monoclinic FePt (iron platinum) (C2/m)
functional: r²SCAN
plasma energy ħω_p: 5.90 eV
root-mean-square Fermi velocity: 5.31 ×10⁵ m/s
product of resistivity and mean free path: 9.49 ×10⁻¹⁶ Ω m²
lowest plasma frequency ωp: 5.11 eV
largest principal plasma frequency: 6.85 eV
ρ × λ (best axis): 6.52 ×10⁻¹⁶ Ω m²

tetragonal Y-Ru-Zn compound Y4RuZn3 (P4/mmm)
functional: r²SCAN
plasma energy ħω_p: 3.99 eV
root-mean-square Fermi velocity: 4.31 ×10⁵ m/s
product of resistivity and mean free path: 14.0 ×10⁻¹⁶ Ω m²
lowest plasma frequency ωp: 3.54 eV
largest principal plasma frequency: 4.20 eV
ρ × λ (best axis): 12.8 ×10⁻¹⁶ Ω m²

monoclinic Hf-Pd-Cu compound Hf2Pd4Cu3 (C2/m)
functional: r²SCAN
plasma energy ħω_p: 3.64 eV
root-mean-square Fermi velocity: 4.16 ×10⁵ m/s
product of resistivity and mean free path: 16.8 ×10⁻¹⁶ Ω m²
lowest plasma frequency ωp: 2.97 eV
largest principal plasma frequency: 4.30 eV
ρ × λ (best axis): 12.3 ×10⁻¹⁶ Ω m²

monoclinic Ba-Pd-Au compound Ba3PdAu (C2/m)
functional: r²SCAN
plasma energy ħω_p: 2.52 eV
root-mean-square Fermi velocity: 3.68 ×10⁵ m/s
product of resistivity and mean free path: 30.7 ×10⁻¹⁶ Ω m²
lowest plasma frequency ωp: 2.40 eV
largest principal plasma frequency: 2.65 eV
ρ × λ (best axis): 27.2 ×10⁻¹⁶ Ω m²

monoclinic BiY6As3Se2 (C2/m)
functional: r2SCAN+rVV10
plasma energy ħω_p: 3.90 eV
root-mean-square Fermi velocity: 7.25 ×10⁵ m/s
product of resistivity and mean free path: 24.1 ×10⁻¹⁶ Ω m²
lowest plasma frequency ωp: 3.68 eV
largest principal plasma frequency: 4.04 eV
ρ × λ (best axis): 22.3 ×10⁻¹⁶ Ω m²

tetragonal barium iridium platinum antimonide Ba2Ir3PtSb4 (P-4m2)
functional: r²SCAN
plasma energy ħω_p: 3.86 eV
root-mean-square Fermi velocity: 5.03 ×10⁵ m/s
product of resistivity and mean free path: 17.4 ×10⁻¹⁶ Ω m²
lowest plasma frequency ωp: 2.30 eV
largest principal plasma frequency: 4.44 eV
ρ × λ (best axis): 12.7 ×10⁻¹⁶ Ω m²

rhombohedral YbBaAsBr (R3m)
functional: r2SCAN+rVV10
plasma energy ħω_p: 1.06 eV
root-mean-square Fermi velocity: 1.48 ×10⁵ m/s
product of resistivity and mean free path: 122 ×10⁻¹⁶ Ω m²
lowest plasma frequency ωp: 1.04 eV
largest principal plasma frequency: 1.08 eV
ρ × λ (best axis): 113 ×10⁻¹⁶ Ω m²

monoclinic Y6Sb5Te (C2/m)
functional: r2SCAN+rVV10
plasma energy ħω_p: 3.06 eV
root-mean-square Fermi velocity: 7.44 ×10⁵ m/s
product of resistivity and mean free path: 39.4 ×10⁻¹⁶ Ω m²
lowest plasma frequency ωp: 3.01 eV
largest principal plasma frequency: 3.13 eV
ρ × λ (best axis): 37.3 ×10⁻¹⁶ Ω m²

Y3Pd2Ga9 (Immm)
functional: r²SCAN
plasma energy ħω_p: 2.83 eV
root-mean-square Fermi velocity: 5.46 ×10⁵ m/s
product of resistivity and mean free path: 36.8 ×10⁻¹⁶ Ω m²
lowest plasma frequency ωp: 2.63 eV
largest principal plasma frequency: 3.12 eV
ρ × λ (best axis): 30.3 ×10⁻¹⁶ Ω m²

hexagonal hafnium manganese phosphide Hf6MnP2 (P-62m)
functional: r²SCAN
plasma energy ħω_p: 2.30 eV
root-mean-square Fermi velocity: 2.72 ×10⁵ m/s
product of resistivity and mean free path: 26.5 ×10⁻¹⁶ Ω m²
lowest plasma frequency ωp: 1.51 eV
largest principal plasma frequency: 3.37 eV
ρ × λ (best axis): 12.5 ×10⁻¹⁶ Ω m²

orthorhombic Zr-Ta-Ru compound ZrTa2Ru (Immm)
functional: r²SCAN
plasma energy ħω_p: 5.39 eV
root-mean-square Fermi velocity: 6.48 ×10⁵ m/s
product of resistivity and mean free path: 11.3 ×10⁻¹⁶ Ω m²
lowest plasma frequency ωp: 3.95 eV
largest principal plasma frequency: 6.09 eV
ρ × λ (best axis): 9.09 ×10⁻¹⁶ Ω m²

hexagonal AlPdTb
functional: r²SCAN
plasma energy ħω_p: 3.71 eV
root-mean-square Fermi velocity: 4.11 ×10⁵ m/s
product of resistivity and mean free path: 15.5 ×10⁻¹⁶ Ω m²
lowest plasma frequency ωp: 2.91 eV
largest principal plasma frequency: 4.93 eV
ρ × λ (best axis): 9.11 ×10⁻¹⁶ Ω m²

tetragonal Mg-Pd-Bi compound Mg2Pd5Bi (I4/mmm)
functional: r²SCAN
plasma energy ħω_p: 4.67 eV
root-mean-square Fermi velocity: 6.30 ×10⁵ m/s
product of resistivity and mean free path: 15.0 ×10⁻¹⁶ Ω m²
lowest plasma frequency ωp: 4.62 eV
largest principal plasma frequency: 4.77 eV
ρ × λ (best axis): 14.2 ×10⁻¹⁶ Ω m²

monoclinic calcium lanthanum ruthenium carbide CaLa2RuC4 (C2/m)
functional: r²SCAN
plasma energy ħω_p: 2.71 eV
root-mean-square Fermi velocity: 3.58 ×10⁵ m/s
product of resistivity and mean free path: 25.2 ×10⁻¹⁶ Ω m²
lowest plasma frequency ωp: 2.00 eV
largest principal plasma frequency: 3.34 eV
ρ × λ (best axis): 16.7 ×10⁻¹⁶ Ω m²

orthorhombic erbium copper phosphide ErCuP2 (Pnma)
functional: r²SCAN
plasma energy ħω_p: 2.82 eV
root-mean-square Fermi velocity: 6.68 ×10⁵ m/s
product of resistivity and mean free path: 44.1 ×10⁻¹⁶ Ω m²
lowest plasma frequency ωp: 1.06 eV
largest principal plasma frequency: 3.96 eV
ρ × λ (best axis): 24.6 ×10⁻¹⁶ Ω m²

NiPt3Cu4 (Immm)
functional: r²SCAN
plasma energy ħω_p: 2.83 eV
root-mean-square Fermi velocity: 2.59 ×10⁵ m/s
product of resistivity and mean free path: 18.7 ×10⁻¹⁶ Ω m²
lowest plasma frequency ωp: 2.42 eV
largest principal plasma frequency: 3.25 eV
ρ × λ (best axis): 15.4 ×10⁻¹⁶ Ω m²

tetragonal In-Ga-Al compound In2Ga9Al (P4/mmm)
functional: r²SCAN
plasma energy ħω_p: 8.12 eV
root-mean-square Fermi velocity: 11.2 ×10⁵ m/s
product of resistivity and mean free path: 8.93 ×10⁻¹⁶ Ω m²
lowest plasma frequency ωp: 5.51 eV
largest principal plasma frequency: 9.14 eV
ρ × λ (best axis): 7.28 ×10⁻¹⁶ Ω m²

monoclinic praseodymium aluminum germanide Pr2AlGe6 (C2/m)
functional: r²SCAN
plasma energy ħω_p: 3.02 eV
root-mean-square Fermi velocity: 5.66 ×10⁵ m/s
product of resistivity and mean free path: 33.9 ×10⁻¹⁶ Ω m²
lowest plasma frequency ωp: 1.99 eV
largest principal plasma frequency: 3.60 eV
ρ × λ (best axis): 24.7 ×10⁻¹⁶ Ω m²

tetragonal hafnium copper germanide Hf4CuGe (I422)
functional: r²SCAN
plasma energy ħω_p: 3.22 eV
root-mean-square Fermi velocity: 2.63 ×10⁵ m/s
product of resistivity and mean free path: 14.1 ×10⁻¹⁶ Ω m²
lowest plasma frequency ωp: 2.68 eV
largest principal plasma frequency: 4.09 eV
ρ × λ (best axis): 10.0 ×10⁻¹⁶ Ω m²

Sc4PdAgGa2 (R-3m)
functional: r²SCAN
plasma energy ħω_p: 3.41 eV
root-mean-square Fermi velocity: 4.09 ×10⁵ m/s
product of resistivity and mean free path: 19.1 ×10⁻¹⁶ Ω m²
lowest plasma frequency ωp: 3.40 eV
largest principal plasma frequency: 3.43 eV
ρ × λ (best axis): 19.0 ×10⁻¹⁶ Ω m²

tetragonal PtTeCl (P42/mmc)
functional: r2SCAN+rVV10
plasma energy ħω_p: 4.76 eV
root-mean-square Fermi velocity: 9.58 ×10⁵ m/s
product of resistivity and mean free path: 22.2 ×10⁻¹⁶ Ω m²
lowest plasma frequency ωp: 1.53 eV
largest principal plasma frequency: 7.96 eV
ρ × λ (best axis): 8.55 ×10⁻¹⁶ Ω m²

orthorhombic cesium nickel neptunium sulfide CsNiNp2S4 (Cmcm)
functional: r²SCAN
plasma energy ħω_p: 1.16 eV
root-mean-square Fermi velocity: 1.88 ×10⁵ m/s
product of resistivity and mean free path: 72.4 ×10⁻¹⁶ Ω m²
lowest plasma frequency ωp: 0.30 eV
largest principal plasma frequency: 1.52 eV
ρ × λ (best axis): 44.0 ×10⁻¹⁶ Ω m²

tetragonal Mg-Mn-Ir compound MgMnIr2 (P4/mmm)
functional: r²SCAN
plasma energy ħω_p: 3.47 eV
root-mean-square Fermi velocity: 3.18 ×10⁵ m/s
product of resistivity and mean free path: 16.2 ×10⁻¹⁶ Ω m²
lowest plasma frequency ωp: 3.03 eV
largest principal plasma frequency: 3.68 eV
ρ × λ (best axis): 15.8 ×10⁻¹⁶ Ω m²

Ca2Pt3InSi4 (P-4m2)
functional: r²SCAN
plasma energy ħω_p: 5.23 eV
root-mean-square Fermi velocity: 7.56 ×10⁵ m/s
product of resistivity and mean free path: 14.0 ×10⁻¹⁶ Ω m²
lowest plasma frequency ωp: 4.18 eV
largest principal plasma frequency: 5.68 eV
ρ × λ (best axis): 12.3 ×10⁻¹⁶ Ω m²

monoclinic lanthanum iridium germanide La3IrGe3 (C2/m)
functional: r²SCAN
plasma energy ħω_p: 2.09 eV
root-mean-square Fermi velocity: 2.45 ×10⁵ m/s
product of resistivity and mean free path: 33.0 ×10⁻¹⁶ Ω m²
lowest plasma frequency ωp: 1.58 eV
largest principal plasma frequency: 2.47 eV
ρ × λ (best axis): 26.8 ×10⁻¹⁶ Ω m²

tetragonal lanthanum nickel iridium silicide La2Ni3IrSi4 (P4mm)
functional: r²SCAN
plasma energy ħω_p: 4.04 eV
root-mean-square Fermi velocity: 4.29 ×10⁵ m/s
product of resistivity and mean free path: 13.6 ×10⁻¹⁶ Ω m²
lowest plasma frequency ωp: 2.30 eV
largest principal plasma frequency: 4.67 eV
ρ × λ (best axis): 10.1 ×10⁻¹⁶ Ω m²

tetragonal Mg-Hf-Pd compound MgHfPd6 (P4/mmm)
functional: r²SCAN
plasma energy ħω_p: 4.88 eV
root-mean-square Fermi velocity: 4.65 ×10⁵ m/s
product of resistivity and mean free path: 11.5 ×10⁻¹⁶ Ω m²
lowest plasma frequency ωp: 4.33 eV
largest principal plasma frequency: 5.13 eV
ρ × λ (best axis): 10.9 ×10⁻¹⁶ Ω m²

AgZn14Ga (Amm2)
functional: r²SCAN
plasma energy ħω_p: 7.68 eV
root-mean-square Fermi velocity: 12.9 ×10⁵ m/s
product of resistivity and mean free path: 11.3 ×10⁻¹⁶ Ω m²
lowest plasma frequency ωp: 7.08 eV
largest principal plasma frequency: 8.56 eV
ρ × λ (best axis): 9.97 ×10⁻¹⁶ Ω m²

tetragonal Sr-Mg-Au-In compound Sr2Mg4Au3In (P-4m2)
functional: r²SCAN
plasma energy ħω_p: 4.90 eV
root-mean-square Fermi velocity: 6.60 ×10⁵ m/s
product of resistivity and mean free path: 15.0 ×10⁻¹⁶ Ω m²
lowest plasma frequency ωp: 3.18 eV
largest principal plasma frequency: 5.56 eV
ρ × λ (best axis): 11.9 ×10⁻¹⁶ Ω m²

orthorhombic Pd-Au-In compound Pd2Au2In3 (Cmmm)
functional: r²SCAN
plasma energy ħω_p: 6.82 eV
root-mean-square Fermi velocity: 10.2 ×10⁵ m/s
product of resistivity and mean free path: 11.3 ×10⁻¹⁶ Ω m²
lowest plasma frequency ωp: 6.10 eV
largest principal plasma frequency: 7.45 eV
ρ × λ (best axis): 9.89 ×10⁻¹⁶ Ω m²

RbNiPu2S4 (Cmcm)
functional: r²SCAN
plasma energy ħω_p: 1.10 eV
root-mean-square Fermi velocity: 1.84 ×10⁵ m/s
product of resistivity and mean free path: 77.3 ×10⁻¹⁶ Ω m²
lowest plasma frequency ωp: 0.61 eV
largest principal plasma frequency: 1.39 eV
ρ × λ (best axis): 48.0 ×10⁻¹⁶ Ω m²

monoclinic Sb3Se4 (C2/m)
functional: r2SCAN+rVV10
plasma energy ħω_p: 2.24 eV
root-mean-square Fermi velocity: 5.32 ×10⁵ m/s
product of resistivity and mean free path: 56.0 ×10⁻¹⁶ Ω m²
lowest plasma frequency ωp: 0.91 eV
largest principal plasma frequency: 3.19 eV
ρ × λ (best axis): 31.3 ×10⁻¹⁶ Ω m²